DFT results

Within GFN1-xTB (tight binding), TaSi5C6 (P3m1) is found to have a volume of the unit cell (12 atoms) of 140.3 Å³ and a volume per atom of 11.69 Å³.

Sc2Ti2BiSb (Cmmm) was studied in r2SCAN, where its volume of the unit cell equals 516.4 Å³ and its number of formula units Z equals 4.

wurtzite indium(III) phosphide was studied in PET-OMAD-S+D3(BJ) (machine-learned potential), where its volume of the unit cell (Z = 2) equals 98.74 Å³.

Within r2SCAN, Fr2LuAgI6 (Fm-3m) is found to have a volume of the unit cell of 1744 Å³ and a number of formula units Z of 4.

orthorhombic TiPdSi$_2$ (#26) was studied in PBEsol, where its volume of the unit cell equals 115.7 Å³ and its number of formula units Z equals 2.

WMoS4 (R3m) was studied in GFN1-xTB (tight binding) (remark: doubtful: it relaxed to a cell whose proportions differ from the given one's by over 8%), where its volume of the unit cell (hexagonal axes) equals 308.7 Å³ and its number of formula units Z equals 3.

monoclinic NaLiNbO$_2$ (#8) was studied in PBE, where its volume of the unit cell equals 129.4 Å³ and its number of formula units Z equals 2.

Within PBEsol, monoclinic FeNi$_3$B$_4$ (#6) is found to have a volume of the unit cell (Z = 1) of 62.27 Å³.

Zr4V4Sn3Ge (I4mm) was studied in PET-MAD-S 1.6 (machine-learned potential), where its volume of the unit cell (24 atoms) equals 458.4 Å³.

orthorhombic SrLaPd$_6$Au$_4$ (#71) was studied in r²SCAN+SOC, where its volume of the unit cell (24 atoms) equals 467.9 Å³.

Within PBEsol, hexagonal Ge$_3$Si (#187) is found to have a volume of the unit cell of 177.2 Å³ and a number of formula units Z of 2.

Within r2SCAN, orthorhombic Ba$_4$YSbO$_8$ (#65) is found to have a volume of the unit cell of 477.8 Å³ and a number of formula units Z of 2.